Calculated properties

Compound; Space group; Functional; Result
CaPd4In2; P42/mnm; r²SCAN+rVV10; "volume of the conventional unit cell 266.8 Å³; number of formula units Z 2"
ScZrGe4; Amm2; PBEsol; "volume of the unit cell (Z = 2) 212.4 Å³; volume per atom 17.70 Å³"
TaWTi2C4; Pmm2; r²SCAN; "cell volume V 87.19 Å³; number of formula units Z 1"
La4AsS7; P-4m2; r²SCAN; "unit cell volume 276.3 Å³; number of formula units Z 1"
YFe2O4; R-3m; r²SCAN+U; "unit-cell volume (hexagonal axes, Z = 3) 265.0 Å³; volume per atom 12.62 Å³"
CaF2; P6/mmm; r²SCAN; "volume of the conventional unit cell 134.1 Å³; number of formula units Z 3"
ScNiLiAl; Imm2; r²SCAN+rVV10; "unit cell volume 115.5 Å³; number of atoms in the cell 8; volume per atom 14.44 Å³"
WGeSi; Fmm2; r²SCAN+rVV10; unit cell volume (36 atoms) 508.8 Å³